formula  space group  case  theory  remark  result
Hf3Ge3N8  R-3m  (11-20) plane strained biaxially by +3%, remaining dimensions unchanged  DFT-HSE06  -  calculated E_gap 2.3 eV
Eu2AgSi3  Fddd  151Eu Mössbauer parameters  DFT-r2SCAN  -  average isomer shift relative to EuF3 -9.2 mm/s
AgScMo2O8  P-3m1  electrons  HSE06 + SOC  -  absolute Seebeck coefficient S(T = 300 K) at doping level N = 1e+18 cm⁻³ -712 μV K⁻¹; absolute Seebeck coefficient S(T = 300 K) at doping level N = 1e+19 cm⁻³ -514 μV K⁻¹; absolute Seebeck coefficient S(T = 300 K) at doping level N = 1e+20 cm⁻³ -319 μV K⁻¹; absolute Seebeck coefficient S(T = 300 K) at doping level N = 1e+21 cm⁻³ -143 μV K⁻¹
KNaS  Pnma  Mg on Na's site, in the growth that favours it most  r2SCAN with HSE06 band edges  -  defect formation energy with EF halfway between the VBM and CBM -0.53 eV
NaF2  Immm  -  r2SCAN + SOC  -  fluorine orbital moment m_orb for the [0 1 0.20] spin direction 0.000 μ_B; orbital contribution to the F magnetic moment with spins oriented along the a axis 0.004 μ_B
SnPtS2Te2  P3m1  (0001) plane strained biaxially by +2%, remaining dimensions unchanged  rVV10  doubtful: it relaxed to a cell whose proportions differ from the given one's by over 8%  lowest zone-center optical phonon frequency (negative if imaginary) 22.19 1/cm
Pm2Mo3O12  C2/c  -  DFT-HSE06  4f levels left out  calculated minimum vertical gap between the valence and conduction bands 5.08 eV
Zn3Sn2O7  Cmc21  (110)-oriented surface, top layer O, then Zn, from the bulk band edges  DFT-r2SCAN  -  CBM depth below vacuum 5.7 eV
LaAgAu2Al2  P-3m1  -  DFT-r2SCAN  -  La 5d partial density of states at the Fermi level per eV per La atom 1.01; La 4f partial density of states at the Fermi level per eV per La atom 0.074; Ag 4d partial density of states at the Fermi level per eV per Ag atom 0.065; Au 5d partial density of states at the Fermi level per eV per Au atom 0.11; Al 3p partial density of states at the Fermi level per eV per Al atom 0.50
CsCuInBr6  P1  -  r2SCAN+rVV10 shifted to the HSE06 gap  -  refractive index n (λ → ∞) 2.02; electronic contribution to the dielectric constant 4.10; RI at 589 nm 2.15; Δn (long-wavelength limit) 0.198; double refraction for 589 nm light 0.663; direct absorption edge (α = 1 μm⁻¹) 1.98 eV
FeAuF6  R-3  -  DFT-HSE06  without LO-TO splitting  highest phonon wavenumber at q = 0 (without LO–TO splitting) 589 1/cm
Hf2VCr3  R-3m  -  DFT-r2SCAN  -  volume dependence of the magnetic moment, ∂ln m/∂ln V 9.45
K2BaPb4  C2/c  -  DFT-r2SCAN  -  calculated Eg (with SOC) 0.00 eV
InAsS4  I-4  Si replacing As (Si_As)  DFT-HSE06  -  charge-state transition level (-1/+1) referenced to the VBM 0.73 eV; charge-state transition level (-1/+1) under the CBM 2.20 eV
Zr3NiRh2Al3  P-62m  -  DFT-r2SCAN  -  principal component of the electric field gradient at the zirconium site 4.54 ×10²¹ V/m²; η of the EFG at Zr 0.56; magnitude of the Zr quadrupole coupling constant 19.3 MHz; maximum zirconium nuclear quadrupole resonance (NQR) frequency 5.50 MHz; principal component of the electric field gradient at the nickel site 2.59 ×10²¹ V/m²; η of the EFG at Ni 0.00
C10H12N4O5Te  P1  -  HSE06+D3  -  calculated Eg^dir 3.857 eV; harmonic average of the effective mass of holes over crystal directions 4.521 m0
CsSrAsS4  P21/m  -  r2SCAN+rVV10  -  principal component of the electric field gradient at the cesium site 5.94 ×10²¹ V/m²; η of the EFG at Cs 0.77; magnitude of the Cs quadrupole coupling constant 0.492 MHz; maximum cesium nuclear quadrupole resonance (NQR) frequency 0.099 MHz; principal component of the electric field gradient at the strontium site -3.39 ×10²¹ V/m²; η of the EFG at Sr 0.78
Pb3GeO5  P21  -  DFT-r2SCAN  -  C11 56.3 GPa; C12 23.3 GPa; C13 8.1 GPa; C22 54.5 GPa; C23 15.7 GPa; C33 68.6 GPa
Fe4InGa  P-3m1  superlattice, 2/2 stacking  DFT-r2SCAN  -  V/N 14 A^3/atom
ScInAl2N4  P-4m2  -  SevenNet-0 (machine-learned potential)  -  V/N 13 A^3/atom
Mg2CdZn2Se5  I-4m2  (100) surface, 6.2 Å film  DFT-HSE06  -  calculated Eg^dir 2.708 eV
HgGa2  P-3m1  (20-21)-oriented surface  r2SCAN+rVV10  -  specific surface energy 0.6 J/m²
YBi(PO4)2  I-4m2  N replacing O (N_O), site multiplicity 8, Wyckoff letter i, coordinates 0.17, 0, 0.66  r2SCAN with HSE06 band edges  -  charge-state transition level (0/+1) referenced to the VBM 1.01 eV; charge-state transition level (0/+1) under the CBM 5.23 eV; charge-state transition level (-1/0) referenced to the VBM 1.84 eV; charge-state transition level (-1/0) under the CBM 4.41 eV
Na3SmTb2S6  C2/m  -  DFT-r2SCAN  -  electron band mass 0.55 m0
Ir2Cu2Zn3  P-1  -  DFT-r2SCAN  -  distance between the nearest copper and zinc atoms 2.55 angstrom; distance between the nearest iridium and zinc atoms 2.57 angstrom
Zn3IrAu2  P4/mmm  -  DFT-PBEsol  -  lowest zone-center optical phonon frequency (negative if imaginary) 53.19 1/cm
Bi2HfO4S  Pc  -  DFT-HSE06  -  calculated minimum vertical gap between the valence and conduction bands 2.16 eV
In2Te3  P-3m1  -  r2SCAN+rVV10  -  imaginary part of the dielectric constant due to interband transitions at 3 eV 13; imaginary part of the dielectric constant due to interband transitions at 5 eV 9.1
La4Ti3O12  P-1  -  DFT-r2SCAN  has imaginary modes  electronic contribution to the dielectric constant 5.31; refractive index n 2.30; birefringence δ 0.101; sub-gap reflectivity R 0.156; αel 34.8 Å³ per formula unit; maximum polar LO phonon wavenumber 735 1/cm
RhGaAl  I4mm  -  DFT-r2SCAN  -  electron occupation of the 4d subshell per rhodium atom 8.4; rhodium 4d band centre (filled states only, Fermi level at zero) -3.07 eV; electron occupation of the 4s subshell per gallium atom 1.0; gallium 4s band centre (filled states only, Fermi level at zero) -7.28 eV; electron occupation of the 4p subshell per gallium atom 2.2; gallium 4p band centre (filled states only, Fermi level at zero) -4.34 eV
Ni5Ga3Ge2  Cmcm  -  DFT-r2SCAN  -  bulk elastic modulus 162 GPa
Nb2Co3Si  P63/mmc  -  PBEsol+DMFT at 600 K with a fixed double counting, paramagnetic  -  paramagnetic DMFT band gap 0.0 eV; DMFT mass enhancement 1.27; DMFT Sommerfeld coefficient Cel/T per formula unit 19.4 mJ/(mol K²); largest equal-time local moment ⟨m_z²⟩^(1/2) from dynamical mean-field theory (DMFT) 1.73 μ_B; maximum single-axis long-lived local moment of the paramagnetic phase from DMFT 0.20 μ_B